We ran HSE06 hybrid DFT on HfTaNi6 (space group P-6m2) and found that its conventional cell volume is 97.95 Å³ and its number of formula units Z is 1. We ran r2SCAN meta-GGA on CsNaSeF6 (space group P312) and found that its conventional cell volume (Z = 1) is 182.0 Å³. We ran SevenNet-0 (machine-learned potential) on WMoRuPt (space group Ama2) and found that its volume of the conventional unit cell is 248.3 Å³ and its number of atoms in the cell is 16. We ran MACE-MPA-0 (machine-learned potential) on YZnSn (space group P6_3/mmc) and found that its cell volume is 138.3 Å³ and its number of formula units Z is 2. When Cr6OsO12 (space group R-3) is calculated with PBE+U, the unit cell volume (hexagonal axes, Z = 3) is 600.8 Å³. When Ag3Mn4O8 (space group P2/m) is calculated with r²SCAN+U, the cell volume V is 189.0 Å³ and the number of atoms in the cell is 15. When cubic KZnF3 is calculated with RPBE, the volume of the unit cell is 74.60 Å³ and the number of atoms in the cell is 5. When Ga3BN2P2 (space group P3m1) is calculated with r2SCAN meta-GGA, the unit cell volume (Z = 1) is 109.1 Å³ and the volume per atom is 13.64 Å³. We ran r²SCAN+D3(BJ) on NaPVO4 (space group I-4) and found that its unit-cell volume is 192.7 Å³ and its number of atoms in the cell is 14. When HfNiGe2Si2 (space group F222) is calculated with PET-OMat-S (machine-learned potential), the unit cell volume is 374.4 Å³ and the number of formula units Z is 4. When AgIn2 (space group R-3m) is calculated with OFR2, the volume of the unit cell (hexagonal axes, 9 atoms) is 201.2 Å³. We ran PBE+D3(BJ) on delta-GaSe (space group P63mc) and found that its conventional cell volume is 392.0 Å³, its number of formula units Z is 8 and its volume per atom is 24.50 Å³.